Calculated properties

rhombohedral LiBiO$_{3}$ (lithium bismuthate) (space group R-3c) by PBEsol -> unit cell volume (hexagonal axes, Z = 6) 359.7 Å³
rhombohedral Pb$_{2}$Zn$_{3}$S$_{2}$Te$_{3}$ (space group R3m) by LDA -> conventional cell volume (hexagonal axes, Z = 3) 887.0 Å³, volume per atom 29.57 Å³
monoclinic CuCdGaS$_{3}$ (space group Cm) by r²SCAN+rVV10 -> unit cell volume 244.8 Å³, number of atoms in the cell 12
LiInFe4O8 (space group F-43m) by PBEsol (remark: not the ground state) -> unit cell volume 604.3 Å³, number of atoms in the cell 56
rhombohedral AlB$_{4}$N$_{5}$ (space group R3m) by GFN1-xTB (tight binding) -> cell volume (hexagonal axes, Z = 3) 208.0 Å³
tetragonal Cu$_{2}$SrGeS$_{4}$ (space group I-42m) by HSE06 -> unit cell volume (16 atoms) 330.1 Å³, volume per atom 20.63 Å³
orthorhombic AuSn$_{8}$Sb (space group C222) by PET-OMAD-S (machine-learned potential) -> volume of the conventional unit cell 531.8 Å³, number of formula units Z 2, volume per atom 26.59 Å³
hexagonal YbPdAs (space group P-62m) by PBEsol (remark: doubtful: the pseudopotential, basis or grid may have caused an error) -> volume of the unit cell (Z = 3) 164.5 Å³
rhombohedral Sr$_{2}$SbCl (space group R-3m) by AM05 -> unit cell volume (hexagonal axes) 405.9 Å³, number of formula units Z 3
tetragonal Sr$_{2}$MgAg (space group P4mm) by r²SCAN+SOC -> unit-cell volume 134.6 Å³, number of formula units Z 1
PtSeS (space group P21/c) by PBEsol -> conventional cell volume (Z = 4) 255.8 Å³
rhombohedral GeSb$_{2}$Te$_{4}$ (GST-124) (space group R3m) by rev-vdW-DF2 -> unit cell volume (hexagonal axes) 654.8 Å³, number of atoms in the cell 21
triclinic Ag$_{7}$CuGa$_{8}$Te$_{8}$S$_{8}$ (space group P1) by HSEsol -> unit cell volume 787.8 Å³, number of formula units Z 1
trigonal MgLaCu$_{2}$Ge$_{2}$ (space group P-3m1) by SevenNet-l3i5 (machine-learned potential) -> unit cell volume 111.1 Å³, number of formula units Z 1
orthorhombic MnFePt (space group Fmm2) by PBE -> cell volume 156.5 Å³, number of formula units Z 4
triclinic RuIrNi$_{3}$Al$_{5}$ (space group P1) by PBEsol -> volume of the conventional unit cell 134.1 Å³, number of formula units Z 1
tetragonal NpSb (neptunium monoantimonide) (space group P4/mmm) by PBEsol -> conventional cell volume (Z = 1) 48.29 Å³
hexagonal Y$_{3}$IrIn$_{5}$ (space group P-62m) by r2SCAN -> cell volume V 216.3 Å³, number of formula units Z 1
tetragonal TiNbCo$_{6}$ (space group P4/mmm) by r²SCAN+rVV10 (remark: doubtful) -> unit cell volume (8 atoms) 95.20 Å³
BaSrZr2O6 (space group Amm2) by PBEsol -> cell volume V (20 atoms) 287.8 Å³, volume per atom 14.39 Å³
hexagonal TiLi$_{2}$ (space group P6/mmm) by HSE06 -> unit-cell volume 50.25 Å³, number of formula units Z 1, volume per atom 16.75 Å³
half-Heusler titanium nickel stannide (space group F-43m) by PBE -> unit cell volume (12 atoms) 210.6 Å³
monoclinic ordered Cs$_{0.5}$Rb$_{0.5}$Al$_{0.5}$Ga$_{0.5}$S$_{2}$ (space group C2) by optB88-vdW -> cell volume V 467.1 Å³, number of atoms in the cell 16
BaW31 (space group Fm-3m) by r2SCAN -> unit cell volume 2070 Å³, number of formula units Z 4
tetragonal ZrSiS (zirconium silicon sulfide) (space group P4/nmm) by AM05 -> conventional cell volume (Z = 2) 99.66 Å³
hexagonal TaAu$_{2}$Al (space group P6$_{3}$/mmc) by r²SCAN+SOC -> unit cell volume 139.3 Å³, number of formula units Z 2
CaLuCuS3 (space group P21/m) by HSEsol -> conventional cell volume 241.3 Å³, number of formula units Z 2
CsPbCl3 (space group R3m) by SevenNet-l3i5 (machine-learned potential) -> unit-cell volume (hexagonal axes) 566.7 Å³, number of atoms in the cell 15, volume per atom 37.78 Å³
monoclinic V$_{2}$Ni$_{4}$Pt$_{3}$Sn (space group C2/m) by PBE -> unit cell volume 274.6 Å³, number of formula units Z 2
cubic RhGa (space group P2$_{1}$3) by r2SCAN -> volume of the conventional unit cell (Z = 4) 112.1 Å³
GaP (gallium(III) phosphide) by WC -> volume of the unit cell 164.7 Å³, number of atoms in the cell 8, volume per atom 20.59 Å³
cubic ordered RbCl$_{0.25}$Br$_{0.75}$ (space group Pm-3m) by HSE06 -> unit cell volume (8 atoms) 329.1 Å³